Computed values

formula & space group & method & surface energy by the RPA [J/m²] \\
\hline
rock-salt MgSe & Fm-3m & RPA on RPBE's orbitals, for r2SCAN's lowest face & 0.48 \\